GaAlSbAs (R3m) by PET-MAD-S 1.6 (machine-learned potential) => cell volume (hexagonal axes, 12 atoms) 310.1 Å³, volume per atom 25.84 Å³
V2NiCu (P4/mmm) by r2SCAN+rVV10 => cell volume 47.29 Å³, number of atoms in the cell 4